Calculated properties

MnCo2In3 (Cmmm) / DFT-LDA (remark: another spin order may be lower) / total magnetic moment 4.75 μB/formula unit
PdMn$_3$O$_7$ (P2$_1$/m) / DFT (r2SCAN) (remark: another spin order may be lower) / total magnetic moment 9.45 μB/formula unit
CuIrS$_3$ (P3m1) / DFT (r2SCAN) / total magnetic moment 0.00 μB/formula unit
L21 LuAu$_2$In / DFT (r2SCAN) / total magnetic moment 0.00 μB/formula unit
H$_4$POBr (Cm) / r2SCAN+D4 / total magnetic moment 0.00 μB/formula unit
H$_2$SO$_4$ (C2/c) / r2SCAN+rVV10 / total magnetic moment 0.00 μB/formula unit
Au2AlRhO4 (P-3m1) / DFT (r2SCAN) / total magnetic moment 0.00 μB/formula unit
PbICl (P$\bar{3}$m1) / r2SCAN+rVV10 / total magnetic moment 0.00 μB/formula unit
Ti$_3$Si (Fm$\bar{3}$m) / HSEsol (remark: another spin order may be lower) / total magnetic moment 1.88 μB/formula unit
BaY2Mg9 (R-3m) / DFT (r2SCAN) / total magnetic moment 0.46 μB/formula unit
Y$_{12}$Ni$_6$Cd (Im$\bar{3}$) / DFT (r2SCAN) (remark: the magnetic order is undecided) / total magnetic moment 1.99 μB/formula unit
Fr$_2$MoCl$_6$ (Fm$\bar{3}$m) / r2SCAN+U+rVV10 / total magnetic moment 2.00 μB/formula unit